Calculated properties

| Formula | Space group | Method | Remark | Mixing enthalpy with respect to Fm-3m MgS and Fm-3m MgSe [meV/atom] |
|---|---|---|---|---|
| Mg2SeS | P4/mmm | DFT-HSE06 | doubtful: it includes the strain energy of another functional's geometry | 22.15 |